1. AlGa in Cmcm, #63: HSE06 hybrid DFT (remark: doubtful: it relaxed to a cell whose proportions differ from the given one's by over 8%) volume of the unit cell 148.5 Å³, number of atoms in the cell 8
2. Ga5Sb2 in R-3m, #166: rev-vdW-DF2 unit cell volume (hexagonal axes) 477.8 Å³, number of formula units Z 3, volume per atom 22.75 Å³
3. platinum (Pt) in R-3m, #166: EAM (force field) unit cell volume (hexagonal axes, 9 atoms) 135.6 Å³
4. delafossite copper aluminum oxide in R-3m, #166: DFT (PBEsol) unit cell volume (hexagonal axes, 12 atoms) 119.1 Å³